Simulation summary

| Compound | Functional | Work of separation [J/m²] | Shortest distance across [Å] | Interface dipole [eV] |
|---|---|---|---|---|
| orthorhombic AlGaN$_2$(100) [wurtzite (11-20)]/α-CdP$_2$(100) interface | r2SCAN+rVV10 | 0.971 | 2.35 | 0.390 |